Computed values

Crystal, Symmetry, Method, Remark, Effective mass of electrons [m0]
sodium calcium chloride Na2CaCl4, C2/m, r²SCAN, doubtful, 1.01
samarium molybdenum oxide Sm2Mo4O15, P-1, r²SCAN, -, 22.00